Computed values

Q: What does DFT-PBEsol give for rock-salt lead monoselenide (Fm-3m) (-2.4% biaxial strain in the (001) plane, other dimensions held)?
A: The mean distance to the nearest neighbour is 2.976 Å, the shortest distance from Pb to its first shell of neighbours is 2.976 Å and the longest distance from Pb to its first shell of neighbours is 3.049 Å.

Task: estimate the DFT-r2SCAN result for hexagonal HfS (hafnium monosulfide) (P-6m2) (on the lattice of TiS).
Answer: mean distance to the nearest neighbour 2.477 Å and mean distance from the Hf site to its 6 nearest neighbours 2.477 Å

Q: What does DFT-PBE give for Ta2O5 (Pmm2) (-1.5% uniaxial strain along [100], other dimensions held)?
A: The mean distance to the nearest neighbour is 1.935 Å, the shortest distance from O to its first shell of neighbours is 1.918 Å and the longest distance from O to its first shell of neighbours is 2.179 Å.

Task: estimate the DFT-PBEsol result for the (11-20) face of rhombohedral ordered GaP0.2As0.8 (R3m) (6.0 Å film).
Answer: mean distance to the nearest neighbour 2.413 Å, distance between the film's outermost nuclei 4.509 Å and shortest distance between two atoms 2.323 Å

Q: What does DFT-PBEsol give for LuBO3 (R-3c) (on the lattice of ScBO3)?
A: The mean distance to the nearest neighbour is 1.513 Å and the mean distance from the Lu site to its 6 nearest neighbours is 2.133 Å.

Task: estimate the DFT-PBEsol result for Pt2TeS (Fmmm).
Answer: mean distance to the nearest neighbour 2.422 Å and lattice constant b 7.380 Å

Q: What does DFT-PBEsol give for trigonal Ta2VCN2 (P3m1) (on the lattice of Ta2NbCN2)?
A: The mean distance to the nearest neighbour is 2.204 Å and the mean distance from the V site to its 6 nearest neighbours is 2.181 Å.

Task: estimate the DFT-PBEsol result for the (010) face of monoclinic ordered Ga0.8Al0.2P0.2As0.8 (Cm) (6.0 Å film).
Answer: mean distance to the nearest neighbour 2.404 Å, distance between the film's outermost nuclei 4.498 Å and shortest distance between two atoms 2.329 Å